* β-vanadium pentoxide: r2SCAN+rVV10 ΔEf -2.5 eV per atom; vs lab value: V2O5 (Pmmn): formation enthalpy -2.31 eV/atom (298 K)
* monoclinic FeCoPd4 intermetallic in #11: r2SCAN meta-GGA V/N 14 Å3/atom
* RhAsS in P213: r2SCAN meta-GGA F_vib(50 K) 46 meV/atom, F_vib(100 K) 45 meV/atom, F_vib(200 K) 34 meV/atom, F_vib(298 K) 14 meV/atom, F_vib(600 K) -88 meV/atom, F_vib(1000 K) -281 meV/atom
* rhombohedral cadmium scandium selenide CdScSe2 in #166: SCAN N(E) within ~0.2 eV of EF 0.650 states/eV per atom, average electron speed at the Fermi level 3.173 10⁵ m/s
* monoclinic lutetium molybdenum oxide LuMoO4 in #15: PBEsol+U low-frequency dielectric constant 20
* Ra3In4O9 in R-3m: r2SCAN meta-GGA magnetic moment per atom 0.0 μB per atom
* monoclinic Ac1 Rb2 Sb1 Te4 in #10: HSE06 hybrid DFT theoretical VBM–CBM gap 1.7 eV
* tetragonal calcium rhodium tin boride Ca2Rh5SnB2 in #127: r2SCAN meta-GGA theoretical band gap including spin-orbit coupling 0.00 eV
* SrNi2V2O8 in R-3, at 300 K: r2SCAN+U frequency below which phonons contribute 90% of κL 364 1/cm
* orthorhombic lanthanum gold selenide La5AuSe4 in #71: HSE06 hybrid DFT theoretical VBM–CBM gap 0.0 eV
* Ga2In2P3As in Cmm2, Cmm2 order: HSE06 hybrid DFT cell length a 8.078 Å, lattice constant b 8.104 Å, c lattice constant 5.770 Å, ρ_calc 4.721 g/cc, average distance from each atom to its closest neighbor 2.445 Å
* monoclinic Gd2MoO6, element: O: r2SCAN, initial state alone mean O 1s core-electron binding energy (CEBE) neglecting final-state effects 527.19 eV, maximum O 1s BE difference between sites (initial-state estimate) 1.99 eV
* trigonal Ga1 La1 O6 Te1 in #163: r2SCAN with spin–orbit coupling SOC-corrected r2SCAN band gap 4.17 eV
* orthorhombic Ni1 P1 Te1 in #31: r2SCAN meta-GGA ρλ product along the least favorable axis 14.4 ×10⁻¹⁶ Ω m²
* monoclinic SrPdPtBi2 intermetallic in #11: r2SCAN+rVV10 ε1 at 633 nm -2.9, imaginary permittivity ε″ at 633 nm 11
* triclinic Ba1 Co2 F8 Sb1 in #2: r2SCAN+U ρ_calc 4.73 g/cc